Computed values

Compound  Space group  Case  Functional  Remark  Result
Cmcm hafnium disilicide (010)/Cmcm silver copper sulfide (010) junction  -  -  r²SCAN+rVV10  -  shortest distance across 2.40 Å; interface dipole -1.22 eV
a-Si30.7B9.2O30.1N30.1  -  -  r²SCAN+rVV10  a learned potential made the glass  electronic dielectric constant 3.07; static dielectric constant 6.06
Sn5In  -  (010)-oriented slab, about 14 Å thick ({110} on the underlying tetragonal axes), with Pb for the outermost Sn  HSE06 hybrid DFT  -  calculated band gap 0.00 eV
Ba2Mg  I4/mmm  -  GGA-PBEsol  without LO-TO splitting  highest zone-center phonon frequency 161 cm-1
C12H7CuN6O2  P2_1, No. 4  -  r²SCAN+rVV10  -  hole mass (along a) 6.8 m_e
ordered Mg0.5Hg0.5Se  Pmn2_1, No. 31  -  r²SCAN+rVV10  -  field gradient Vzz (Mg) 0.28 ×10²¹ V/m²; field gradient's asymmetry (Mg) 0.02; quadrupole coupling size (Mg) 1.36 MHz; highest NQR line (Mg) 0.407 MHz
Dy3PmLi4Se8  R-3m, No. 166  -  r²SCAN shifted to the HSE06 gap  -  refractive index at 589 nm (across c) 2.72; refractive index at 589 nm (along c) 2.57
Ti3AlC4  Pm-3m  -  r2SCAN meta-GGA  -  formation energy -0.55 eV/atom
C24H14F12N4O8Rh2  P-1, No. 2  -  r²SCAN+rVV10  -  electron mass (along [101]) 0.56 m_e; electron mass (at 22° from [10−1]) 28 m_e
Pd3Te8  R-3, No. 148  +1.6% uniaxial strain along [0001]  optB88-vdW  -  density of states within about 0.4 eV of the Fermi level 0.539 states/eV per atom
GaBa2Ge  Amm2, No. 38  -  r2SCAN meta-GGA  -  elastic constant (C44) 16.8 GPa; elastic constant (C55) 12.3 GPa; elastic constant (C66) 31.2 GPa
MnGa2AlS6  C2/c  -  r2SCAN meta-GGA  -  shear modulus 39.5 GPa; Young's modulus 102 GPa; Poisson ratio 0.29; density 3.59 g/cm³; hydrostatic bulk modulus 80.3 GPa; universal anisotropy index 0.75